{"formula": "Ba2SrIn2Bi4", "sg": "C2/m", "xc": "r2SCAN+rVV10", "elastic tensor component C11 [GPa]": 50.9, "elastic tensor component C12 [GPa]": 18.4, "elastic tensor component C13 [GPa]": 14.3, "elastic tensor component C22 [GPa]": 61.9, "elastic tensor component C23 [GPa]": 35.1, "elastic tensor component C33 [GPa]": 36.5}
{"formula": "Na4PoS", "sg": "I4_1/amd", "xc": "r2SCAN+rVV10", "effective mass of holes in the a–b plane [m0]": 7.7, "effective mass of holes in the c direction [m0]": 3.5}
{"formula": "C14H16CoN6O4S2", "sg": "P-1", "xc": "r2SCAN+rVV10", "average Bader volume per Co atom [Å3]": 9.0, "average Bader volume per C atom [Å3]": 9.7, "average Bader volume per O atom [Å3]": 17.1, "average Bader volume per N atom [Å3]": 15.7, "average Bader volume per H atom [Å3]": 4.3, "average Bader volume per S atom [Å3]": 30.4}
{"formula": "NbGaF6", "sg": "P312", "case": "+1.6% biaxial strain in the (0001) plane, other dimensions held", "xc": "SevenNet-0 (machine-learned potential)", "remark": "doubtful: it relaxed to a cell whose proportions differ from the given one's by over 8%", "strain-induced change in total energy [meV atom⁻¹]": 0.406, "mean in-plane normal stress in the tension-positive convention [GPa]": 0.217}
{"formula": "Ag2ZnSnS4", "sg": "I-4", "xc": "HSE06+SOC", "intrinsic thermopower at 900 K with a scattering rate proportional to the density of states [μV K⁻¹]": -909}
{"formula": "PdIn6Ga2O8", "sg": "Fm-3m", "xc": "r2SCAN meta-GGA", "Frohlich constant for electrons": 0.550, "conduction-band polaron binding energy [meV]": 32, "polaron effective mass m*p (electron) [m0]": 0.20, "αh": 3.25, "hole polaron binding energy [meV]": 198, "average energy of the polar longitudinal-optic modes [meV]": 58}
{"formula": "Zr10Co5Ir4CuSn2Bi8", "sg": "P2", "xc": "r2SCAN meta-GGA", "E_form [eV atom⁻¹]": -0.6}
{"formula": "Pt2SnVSe6", "sg": "P2_1/m", "xc": "r2SCAN+rVV10", "ρ [g cm⁻³]": 7.74, "energy relative to competing phases [meV atom⁻¹]": 72, "cohesive energy Ec [eV atom⁻¹]": 4.24, "N(EF) [per eV per atom]": 0.26}
{"formula": "sinnerite (Cu6As4S9)", "case": "point defect H_i", "xc": "HSE06 hybrid DFT", "(+1/−1) charge transition level above the VBM [eV]": 0.34, "(+1/−1) charge transition level below the CBM [eV]": 0.77}
{"formula": "Li4TeSeS4", "sg": "C2/m", "xc": "HSE06 hybrid DFT", "theoretical electronic band gap [eV]": 1.7}
{"formula": "ZnSbI", "sg": "Cmcm", "case": "2D slab, 1 layer", "xc": "PET-OMAD-S+D3(BJ) (machine-learned potential)", "cleaving energy [J m⁻²]": 0.4}
{"formula": "HfSe4Br2Cl4", "sg": "P-1", "xc": "r2SCAN+rVV10", "E(VB) − E(VB−1) [eV]": 0.03}
{"formula": "RbNa2Sn2Cl7", "sg": "Imm2", "xc": "r2SCAN+rVV10", "mh* along a [m0]": 0.29, "effective mass of holes in the c direction [m0]": 0.40}
{"formula": "C12H8Br2N2O2Ru", "sg": "Pc", "xc": "r2SCAN+rVV10", "electron DOS mass mde [m0]": 9.6, "electron effective density of states (Nc) at 300 K [cm⁻³]": 7.4e+20, "energy separation to the next conduction band [eV]": 0.00, "mh* [m0]": 4.3, "density of states effective mass of holes [m0]": 5.5, "300 K effective density of valence-band states NV [cm⁻³]": 3.3e+20}
{"formula": "Ta3Ir5", "sg": "Amm2", "xc": "r2SCAN meta-GGA", "frequency of the lowest Γ-point optical mode (negative values denote imaginary frequencies) [cm-1]": 81.31}
{"formula": "La2C2N4ClF", "sg": "Pm", "xc": "DFT (PBEsol)", "average ε∞": 4.548, "long-wavelength index of refraction (isotropic average)": 2.133}